| compound | space group | system | functional | calculated direct band gap [eV] | lab value |
|---|---|---|---|---|---|
| AlB2N3 | P3m1, #156 | at 3 GPa | hybrid DFT (HSE06) | 5.798 | - |
| Y2Ga2Al3As7 | R3m, #160 | on the lattice of In2Ga2Al3As7 | hybrid DFT (HSE06) | 1.740 | - |
| CaMgS2 | P4/mmm, #123 | - | TASK | 4.075 | - |
| ZnSiPSb | Cc, #9 | +1.5% biaxial strain in the (001) plane | hybrid DFT (HSE06) | 1.311 | - |
| Cs2Al2P2S | C2/m, #12 | - | B1WC | 2.923 | - |
| CdMg3Se2Te2 | R3m, #160 | - | hybrid DFT (HSE06) | 2.111 | - |
| Ba3MgO4 | Cmmm, #65 | - | r2SCAN+D3(BJ) | 2.123 | - |
| Mg2GeO4 | I-42d | -1.5% biaxial strain in the (001) plane | DFT-LDA | 3.280 | Mg2GeO4 (spinel, Fd-3m): optical gap 5.1 eV (film, spectroscopic ellipsometry) |
| Zn4SeS2Te | I-4, #82 | -1% biaxial strain in the (100) plane | HLE17 | 2.408 | - |
| CdHgTe2 | P-4m2, #115 | - | TASK | 0.790 | - |
| C8H10N14O4 | P-1 | +1% biaxial strain in the (001) plane | rVV10 | 1.923 | - |
| SrCaO4 | C2, #5 | -1.5% biaxial strain in the (001) plane | WC | 3.334 | - |